Q: What does DFT (r2SCAN) give for BeSrK₂I₄Br₂ (No. 36) (temperature: 300)?
A: The lattice thermal conductivity κ_L in the c direction at room temperature from the phonon BTE with the r2SCAN functional is 0.34 W/m-K.

Q: What does DFT (r2SCAN) give for Al₂BeO₄ (No. 227) (temperature: 300, grain: 20)?
A: The lattice thermal conductivity κ_L in the c direction at room temperature from the phonon BTE with the r2SCAN functional is 34.96 W/m-K.
In experiments on Al2BeO4 (alexandrite, Pnma), the thermal conductivity is 0.23 W/(cm K) (300 K).

Q: What does DFT (r2SCAN) give for Nb₃ScO₆ (No. 182) (temperature: 300)?
A: The lattice thermal conductivity κ_L in the c direction at room temperature from the phonon BTE with the r2SCAN functional is 11.65 W/m-K and the ratio of lattice thermal conductivity to coefficient of linear thermal expansion at room temperature (r2SCAN) is 4.46 MW/m.

Task: estimate the r2SCAN+rVV10 result for Cs2KSb (P63/mmc) (temperature: 300).
Answer: lattice thermal conductivity κ_L in the c direction at room temperature from the phonon BTE with the r2SCAN functional 0.66 W/m-K

Q: What does DFT (r2SCAN) give for MgO (Fm-3m) (temperature: 300, grain: 20)?
A: The lattice thermal conductivity κ_L in the c direction at room temperature from the phonon BTE with the r2SCAN functional is 58.26 W/m-K.
Experimentally, it has a thermal conductivity of 37 W/(m K) (NaCl structure).

Task: estimate the r2SCAN+rVV10 result for Bi₂SrLi₆Te (No. 160) (temperature: 300).
Answer: lattice thermal conductivity κ_L in the c direction at room temperature from the phonon BTE with the r2SCAN functional 1.26 W/m-K

Task: estimate the r2SCAN+rVV10 result for SnGaInCdP₄ (No. 16) (temperature: 300).
Answer: lattice thermal conductivity κ_L in the c direction at room temperature from the phonon BTE with the r2SCAN functional 26.53 W/m-K

Q: What does DFT (r2SCAN) give for Ag2CdGeS4 (Pna21)?
A: The lattice thermal conductivity κ_L in the c direction at room temperature from the phonon BTE with the r2SCAN functional is 0.53 W/m-K.